{"formula": "Cu3Sn2Sb", "sg": "No. 194", "xc": "r²SCAN+rVV10", "current spin polarization (I_maj − I_min)/(I_maj + I_min) [%]": 0.00, "rms group velocity of electrons at the Fermi energy [10⁵ m/s]": 10.09, "ωp,min over all directions [eV]": 6.67, "resistivity–MFP product [10⁻¹⁶ Ω m²]": 9.4, "best-axis resistivity scaling figure of merit ρ0 × λ [10⁻¹⁶ Ω m²]": 8.6, "highest ρλ among the transport axes [10⁻¹⁶ Ω m²]": 11.3}
{"formula": "Nb5Mn", "sg": "No. 123", "xc": "GGA-PBEsol", "mean atomic volume [Å^3/atom]": 16.2}
{"formula": "TmNi2B2C", "sg": "No. 139", "xc": "vdW-DF2", "mean atomic volume [Å^3/atom]": 11.3}
{"formula": "Fm-3m PbSe(111) on R-3c Cr2O3(0001)", "xc": "r²SCAN+rVV10 with HSE06 band edges", "ΔEv (PbSe relative to Cr2O3) [eV]": 2.96, "ΔEc (PbSe relative to Cr2O3) [eV]": -1.28}
{"formula": "a-Si38.9Ba2.9O13.4N44.8", "xc": "r²SCAN+rVV10", "remark": "a learned potential made the glass", "glass-limit thermal conductivity at room temperature from Cahill's formula [W/(m·K)]": 1.4, "Cahill minimum lattice thermal conductivity κ_min at high temperature [W/(m·K)]": 1.8, "longitudinal sound velocity vl [km s⁻¹]": 8.21, "transverse speed of sound [km s⁻¹]": 4.70}
{"formula": "Sc3PdPt2In3", "sg": "P-62m", "xc": "r²SCAN", "ωp [eV]": 3.79, "root mean square (RMS) electron velocity on the Fermi surface [×10⁵ m/s]": 4.03, "ρλ [×10⁻¹⁶ Ω m²]": 15.4, "smallest principal plasma frequency [eV]": 2.94, "highest plasma frequency ωp in any direction [eV]": 5.07, "resistivity scaling figure of merit ρλ for the best axis [×10⁻¹⁶ Ω m²]": 8.69}
{"formula": "Cd0.364Zn0.636Se", "sg": "No. 186", "case": "random-alloy phase", "xc": "r²SCAN+rVV10", "heat of mixing [meV/atom]": 10.7, "interaction parameter Ω [eV per shared site]": 0.093, "crystal density [g/cm3]": 5.48, "excess volume relative to Vegard's law [%]": -0.3}
{"formula": "PbHgS2", "sg": "No. 26", "xc": "r²SCAN", "remark": "without LO-TO splitting", "highest optical phonon frequency at Γ [cm⁻¹]": 297}
{"formula": "R-3m Ba2NF(0001) on R3m Sb2TeSe2(0001)", "xc": "r²SCAN+rVV10 with HSE06 band edges", "ΔEc (Ba2NF relative to Sb2TeSe2) [eV]": 1.70}
{"formula": "SrHf(BO3)2", "sg": "R-3", "xc": "r²SCAN", "electron Fröhlich coupling constant": 4.42, "electron polaron binding energy [meV]": 291, "electron polaron effective mass [m₀]": 4.5, "hole Fröhlich coupling constant": 5.09, "Eb (hole polaron) [meV]": 339, "effective LO phonon energy ħω_LO [meV]": 63}
{"formula": "Cu3CrF8", "sg": "No. 5", "xc": "r²SCAN+U", "formation energy from the elements [eV/atom]": -2.09}
{"formula": "a-ZnSnO3", "case": "oxygen vacancy (V_O)", "xc": "HSE06", "remark": "this method failed its lab check; a learned potential made the glass; often metastable", "CTL standard deviation across sites, (+2/+1), relative to E_VBM [eV]": 0.16}